Compound & Symmetry & System & Method & Result \\
\hline
BiClI2 & C2/m & - & r2SCAN+rVV10 & calculated least direct gap with spin-orbit coupling 1.69 eV \\
Y2MgSe4 & Pnma & - & r2SCAN+rVV10 & distance to the next valence band 0.01 eV \\
VBe8Sn3Si4P16 & I-4 & - & HSEsol & formation energy -0.34 eV per atom \\
GeO3Sr & P-1 & N-for-O substitution (N_O), Wyck. 2i, x/a = 0.31, y/b = 0.63, z/c = 0.67 & r2SCAN with HSE06 band edges & transition level above valence band (+3/+1) 0.91 eV; transition level below conduction band (+3/+1) 4.34 eV; transition level above valence band (+1/0) 1.60 eV; transition level below conduction band (+1/0) 3.65 eV; transition level above valence band (0/-1) 2.35 eV; transition level below conduction band (0/-1) 2.89 eV \\
α-Fe5LiO8 & - & at T = 600 K & r2SCAN+U & cubic forces at classical thermal displacements percent of harmonic 24; four phonon percent of heat carrying phonons scattering 7; tunnelling percent of conductivity 15 \\
La3S2Sb & Immm & - & r2SCAN+rVV10 & band centre from the Fermi level (filled shells, Sb 5p) -2.53 eV; electrons per atom (filled shells, S 3p) 4.6; band centre from the Fermi level (filled shells, S 3p) -4.50 eV \\
AlH6K2Li & R-3m & Ba-for-K substitution (Ba_K), 6c site (0, 0, 0.13) & r2SCAN with HSE06 band edges & transition level above valence band (+1/0) 3.59 eV; transition level below conduction band (+1/0) 0.10 eV \\
Ru2NiAl3 & P4/mmm & - & PET-OMat-S (machine-learned potential) & lowest optical phonon at the zone centre (negative if imaginary) 121.4 cm⁻¹ \\